Ti2VB2 (titanium vanadium boride) (P4/mbm) by r2SCAN -> convex hull distance ΔE_hull 28 meV/atom, atomization energy per atom 6.00 eV/atom, electronic DOS g(EF) 0.52 per eV per atom, band-structure Sommerfeld coefficient γ_band 6.10 mJ/(mol K²), crystallographic density Dx 4.96 g/cm³
Ca-Ag-Sn compound Ca2Ag2Sn3 (Cmcm) by r2SCAN -> convex hull distance ΔE_hull 30 meV/atom, atomization energy per atom 3.27 eV/atom, electronic DOS g(EF) 0.35 per eV per atom, band-structure Sommerfeld coefficient γ_band 5.81 mJ/(mol K²), crystallographic density Dx 6.04 g/cm³, formation energy E_f calculated with spin–orbit coupling (SOC) -0.456 eV/atom
Sr3Ir3Si2 (strontium iridium silicide) (Pnma) by r2SCAN -> convex hull distance ΔE_hull 55 meV/atom, atomization energy per atom 5.16 eV/atom, electronic DOS g(EF) 0.43 per eV per atom, band-structure Sommerfeld coefficient γ_band 8.08 mJ/(mol K²), crystallographic density Dx 8.49 g/cm³, formation energy E_f calculated with spin–orbit coupling (SOC) -0.626 eV/atom
ordered BaMg0.5Zn0.5 (P4/mmm) by r2SCAN -> convex hull distance ΔE_hull 35 meV/atom, atomization energy per atom 1.92 eV/atom, electronic DOS g(EF) 0.72 per eV per atom, band-structure Sommerfeld coefficient γ_band 3.38 mJ/(mol K²), crystallographic density Dx 4.02 g/cm³
Ta-V-Ru compound TaV3Ru4 (R-3m) by r2SCAN -> convex hull distance ΔE_hull 57 meV/atom, atomization energy per atom 6.21 eV/atom, electronic DOS g(EF) 0.80 per eV per atom, band-structure Sommerfeld coefficient γ_band 15.12 mJ/(mol K²), crystallographic density Dx 10.84 g/cm³, formation energy E_f calculated with spin–orbit coupling (SOC) -0.320 eV/atom
BaLaFe2O6 (barium lanthanum iron oxide) (P4/mmm) by r2SCAN -> convex hull distance ΔE_hull 12 meV/atom, atomization energy per atom 5.75 eV/atom, electronic DOS g(EF) 0.17 per eV per atom, band-structure Sommerfeld coefficient γ_band 3.9 mJ/(mol K²), crystallographic density Dx 6.66 g/cm³
CaYAl (P63/mmc) by r2SCAN -> convex hull distance ΔE_hull 36 meV/atom, atomization energy per atom 3.55 eV/atom, electronic DOS g(EF) 0.21 per eV per atom, band-structure Sommerfeld coefficient γ_band 1.47 mJ/(mol K²), crystallographic density Dx 3.14 g/cm³
La3Rh2In3Ge (lanthanum rhodium indium germanide) (P-62m) by r2SCAN -> convex hull distance ΔE_hull 107 meV/atom, atomization energy per atom 4.48 eV/atom, electronic DOS g(EF) 0.45 per eV per atom, band-structure Sommerfeld coefficient γ_band 9.54 mJ/(mol K²), crystallographic density Dx 7.94 g/cm³